DFT results

zincblende MgTe, shear strain of +2.25% between the [001] and [110] directions / PBEsol / mean electronic dielectric constant ε_∞ 5.653 / orientationally averaged refractive index in the long-wavelength limit 2.377
rhombohedral Co5RhO8 (space group R-3m) / r2SCAN+U / electron band mass 1.00 m_e